wurtzite CuCl (P63mc) / MACE-MPA-0 (machine-learned potential) / cell volume V (Z = 2): 80.25 Å³
monoclinic CrO$_{5}$S (No. 8) / r2SCAN+U / cell volume V (28 atoms): 343.3 Å³
trigonal CSi$_{3}$ (No. 156) / r²SCAN / cell volume V: 58.84 Å³ / number of formula units Z: 1 / volume per atom: 14.71 Å³
tetragonal GaGeKS$_{4}$ (No. 82) / HISS / cell volume V (Z = 2): 361.1 Å³
monoclinic Ge$_{3}$Pt$_{7}$Si$_{5}$Ti (No. 6) / GGA-PBE / cell volume V (16 atoms): 259.0 Å³
monoclinic Al$_{3}$Ba$_{2}$Cu$_{6}$Eu (No. 12) / PET-OMat-S (machine-learned potential) / cell volume V (24 atoms): 530.9 Å³
orthorhombic Fe$_{3}$Ge$_{8}$Mn (No. 21) / SevenNet-0 (machine-learned potential) / cell volume V: 354.8 Å³ / number of formula units Z: 2 / volume per atom: 14.78 Å³
monoclinic Cl$_{4}$MgZn (No. 10) / PBEsol+D3 / cell volume V (6 atoms): 125.7 Å³ / volume per atom: 20.95 Å³